{"formula": "AgCu₂Zr₂", "sg": "P4/mbm", "xc": "DFT-r2SCAN", "imaginary part of the dielectric constant due to interband transitions at 3 eV": 14, "imaginary part of the dielectric constant due to interband transitions at 5 eV": 7.4}
{"formula": "Al₂Cu₂TeS₃", "sg": "C2", "case": "electrons as charge carriers", "xc": "HSE06 + spin-orbit coupling", "maximum S²σ/τ at 300 K [×10¹⁰ W/(m K² s)]": 2.7, "maximum S²σ/τ at 600 K [×10¹⁰ W/(m K² s)]": 9.9, "maximum S²σ/τ at 900 K [×10¹⁰ W/(m K² s)]": 20}
{"formula": "Al₃Pd₄Mg₂", "sg": "C2/m", "xc": "DFT-r2SCAN", "46 component of the elastic stiffness tensor in Voigt notation [GPa]": 20.0}
{"formula": "AuCaBaN", "sg": "Cmcm", "xc": "DFT-r2SCAN", "electron DOS mass m_de [mₑ]": 0.84, "N_C (300 K) [cm⁻³]": 1.9e+19, "energy offset of the second conduction band from the first [eV]": 0.91, "hole eff. mass [mₑ]": 0.46, "m*_DOS,h [mₑ]": 0.81, "hole effective density of states (Nv) at 300 K [cm⁻³]": 1.8e+19}
{"formula": "V2Mo2S4TeSe3", "sg": "Pm", "xc": "rev-vdW-DF2", "mean interatomic distance between tellurium and its 3 nearest neighbouring atoms [angstrom]": 2.720, "mean interatomic distance between selenium and its 3 nearest neighbouring atoms [angstrom]": 2.517}
{"formula": "monoclinic Ni₃As₂O₈", "case": "double counting: following, bands: r2scan, kelvin: 600", "xc": "r2SCAN+DMFT at 600 K, paramagnetic", "PM-phase electronic gap within DMFT [eV]": 4.3, "largest dynamically screened local magnetic moment along a single axis in the paramagnetic phase (DMFT) [μ_B]": 1.89, "largest instantaneous local magnetic moment along one axis from DMFT [μ_B]": 1.92}
{"formula": "NiMg₂Ca", "sg": "Cmcm", "xc": "DFT-r2SCAN", "reflectivity for light of wavelength 450 nm [%]": 69, "reflectivity for light of wavelength 550 nm [%]": 68, "reflectivity for light of wavelength 633 nm [%]": 66, "reflectivity for light of wavelength 650 nm [%]": 65}
{"formula": "CuTl₂Br₃Cl", "sg": "Immm", "xc": "r2SCAN+rVV10", "calculated band gap including spin-orbit coupling [eV]": 0.00}
{"formula": "Sr3CoO6", "sg": "C2/m", "case": "on the lattice of Ba3CoO6", "xc": "DFT-PBEsol", "remark": "doubtful: two programs disagree under PBEsol", "electronic density of states near the Fermi level (within about 0.2 eV) [states/eV per atom]": 0.614}
{"formula": "YPt₃/4H-SiC(0001) Schottky junction", "xc": "r2SCAN with HSE06 band edges", "remark": "this method failed its lab check", "φ_Bn [eV]": 1.63, "φ_Bp [eV]": 1.51}
{"formula": "GdEr4Al15", "sg": "R-3m", "xc": "DFT-r2SCAN", "11 component of the elastic stiffness tensor in Voigt notation [GPa]": 151, "12 component of the elastic stiffness tensor in Voigt notation [GPa]": 34.1, "13 component of the elastic stiffness tensor in Voigt notation [GPa]": 48.7, "33 component of the elastic stiffness tensor in Voigt notation [GPa]": 176, "44 component of the elastic stiffness tensor in Voigt notation [GPa]": 78.0, "14 component of the elastic stiffness tensor in Voigt notation [GPa]": -1.1}
{"formula": "Al₂CuAgS₄", "sg": "I4̄2m", "case": "strontium-for-silver substitution", "xc": "r2SCAN with HSE06 band edges", "(0/+) CTL above the VBM [eV]": 2.52, "(0/+) CTL below the CBM [eV]": 0.06}
{"formula": "IrTi₃Se₈", "sg": "R3̄m", "xc": "r2SCAN+rVV10", "mean net atomic charge of Ti from Bader analysis [e]": 1.69, "mean net atomic charge of Ir from Bader analysis [e]": 0.23, "mean net atomic charge of Se from Bader analysis [e]": -0.66}
{"formula": "Sr₂BaF₆", "sg": "I4/mmm", "xc": "DFT-r2SCAN", "formation energy from the elements [eV/atom]": -4.21}
{"formula": "film of cubic MgS(100) on cubic GaAs(100)", "xc": "r2SCAN+rVV10 with HSE06 band edges", "valence band lineup (MgS measured from GaAs) [eV]": -2.19, "conduction band lineup (MgS measured from GaAs) [eV]": 0.343}
{"formula": "V₂CdO₆", "sg": "C2/m", "xc": "DFT-r2SCAN", "hole mass 5° off [101̄] [mₑ]": 3.3, "effective mass of holes in the b direction [mₑ]": 4.2, "hole mass 24° off [101] [mₑ]": 6.6}
{"formula": "Mg₂EuSi₂", "sg": "I4/mmm", "xc": "DFT-r2SCAN", "absorption cross section per unit volume of a small sphere in water from 400 to 700 nm [μm²/μm³]": 13, "absorption cross section per unit volume of a small sphere in water from 700 to 1350 nm [μm²/μm³]": 7.5}
{"formula": "matlockite PbClF", "xc": "DFT-r2SCAN", "electronic part of the relative permittivity (ε_el)": 4.28, "ionic contribution to the dielectric constant": 40.5, "n": 2.07, "birefringence": 0.126, "below-bandgap Fresnel reflectance": 0.121, "high-frequency polarizability α_∞ [Å³ per formula unit]": 7.64, "lab value": "refractive index = 2.15 (single crystal, at 420 nm)"}
{"formula": "Hf₂MgNa₂S₆", "sg": "C2/m", "xc": "DFT-r2SCAN", "Pugh's ductility index (B/G)": 1.52, "longitudinal acoustic velocity [km s⁻¹]": 4.41, "speed of sound (transverse waves) [km s⁻¹]": 2.61, "average elastic wave velocity v_m [km s⁻¹]": 2.89, "Θ_D [K]": 309, "κ_min [W m-1 K-1]": 0.69}
{"formula": "rutile GeO₂", "sg": "P4₂/mnm", "case": "carbon-for-oxygen substitution, in the growth that favours it most", "xc": "r2SCAN with HSE06 band edges", "remark": "further charges may be stable", "E_f(q = 0, E_F = E_VBM) [eV]": 4.88, "E_f(q = -1, E_F = E_VBM) [eV]": 7.08}
{"formula": "Al₈IrRh₂", "sg": "Cm", "xc": "DFT-r2SCAN", "nearest-neighbour Rh–Al distance [angstrom]": 2.47, "nearest-neighbour Ir–Al distance [angstrom]": 2.56}
{"formula": "TiZrS₆", "sg": "Pm", "xc": "r2SCAN+rVV10", "zirconium phonon band centre [1/cm]": 199, "titanium phonon band centre [1/cm]": 242, "sulfur phonon band centre [1/cm]": 254}
{"formula": "CrF3·3H2O", "sg": "R3m", "xc": "DFT-HSE06", "calculated E_g [eV]": 5.71}
{"formula": "GaNbMn₂", "sg": "P4/mmm", "xc": "DFT-r2SCAN", "Mn 3d partial density of states at the Fermi level per eV per Mn atom": 0.73, "Nb 4d partial density of states at the Fermi level per eV per Nb atom": 0.34, "Ga 4s partial density of states at the Fermi level per eV per Ga atom": 0.036, "Ga 4p partial density of states at the Fermi level per eV per Ga atom": 0.32}
{"formula": "LiNbPt6", "sg": "P4/mmm", "xc": "DFT-r2SCAN", "imaginary part of the dielectric constant due to interband transitions at 3 eV": 25, "imaginary part of the dielectric constant due to interband transitions at 5 eV": 7.0}
{"formula": "YKSe₂", "sg": "R3̄m", "xc": "r2SCAN+rVV10", "hole effective mass in the ab plane [mₑ]": 0.52, "hole mass parallel to the c-axis [mₑ]": 3.0}
{"formula": "In₄Se₃S", "sg": "P6₃mc", "xc": "r2SCAN+rVV10", "mean net atomic charge of In from Bader analysis [e]": 0.80, "mean net atomic charge of Se from Bader analysis [e]": -0.76, "mean net atomic charge of S from Bader analysis [e]": -0.91}
{"formula": "α-Mg3Bi2", "sg": "P-3m1", "case": "O on Bi's site, in the growth that favours it most", "xc": "r2SCAN+rVV10 with HSE06 band edges", "energy of defect formation with the Fermi level at the gap centre [eV]": 1.66}
{"formula": "CrGeSe₃", "sg": "R3̄", "xc": "r2SCAN+rVV10", "11 component of the elastic stiffness tensor in Voigt notation [GPa]": 131, "12 component of the elastic stiffness tensor in Voigt notation [GPa]": 31.9, "13 component of the elastic stiffness tensor in Voigt notation [GPa]": 13.2, "33 component of the elastic stiffness tensor in Voigt notation [GPa]": 35.0, "44 component of the elastic stiffness tensor in Voigt notation [GPa]": 9.5, "14 component of the elastic stiffness tensor in Voigt notation [GPa]": -0.2}
{"formula": "TiCu₂Rb₂S₄", "sg": "P4₂/mcm", "case": "magnesium-for-copper substitution", "xc": "r2SCAN with HSE06 band edges", "remark": "further charges may be stable", "emission linewidth at 300 K for hole capture by the 0 charge state [eV]": 0.33}
{"formula": "amorphous InGaZnO4", "case": "Te on In's site, mean over sites", "xc": "DFT-r2SCAN", "remark": "the same calculation in HSE06 failed its lab check; a learned potential made the glass", "(2+/3+) CTL above the VBM [eV]": 0.77, "(+/2+) CTL above the VBM [eV]": 0.12, "(0/+) CTL above the VBM [eV]": 2.49, "(+/3+) CTL above the VBM [eV]": 0.44}
{"formula": "SnZn₂AuBa", "sg": "I4mm", "xc": "DFT-HSE06", "formation energy from the elements [eV/atom]": -0.47}